DFT results

[r²SCAN+rVV10] KB3O5 (space group C2): conventional cell volume (Z = 2) = 203.4 Å³, volume per atom = 11.30 Å³
[MEAM (force field)] orthorhombic MnFe6Co (space group Pmm2, No. 25): conventional cell volume (8 atoms) = 93.69 Å³
[PET-OMat-S+D3(BJ) (machine-learned potential)] epsilon-vanadyl phosphate (space group Cc, No. 9): conventional cell volume = 331.8 Å³, number of formula units Z = 4, volume per atom = 11.85 Å³
[MACE-MPA-0 (machine-learned potential)] monoclinic Co4HfZrSi4 (space group C2/m, No. 12): conventional cell volume = 270.6 Å³, number of atoms in the cell = 20
[DFT (PBEsol)] hexagonal Zr3Ti3BeGe2 (space group P-62m, No. 189): conventional cell volume (Z = 1) = 154.6 Å³
[MACE-MPA-0 (machine-learned potential)] tetragonal Ga3PAs2 (space group I-4m2, No. 119): conventional cell volume = 272.1 Å³, number of atoms in the cell = 12
[DFT (PBEsol)] MoAg (space group R-3m): conventional cell volume (hexagonal axes) = 95.02 Å³, number of formula units Z = 3, volume per atom = 15.84 Å³
[DFT (PBEsol)] B2 GaRu (space group Pm-3m, No. 221): conventional cell volume = 26.72 Å³, number of formula units Z = 1, volume per atom = 13.36 Å³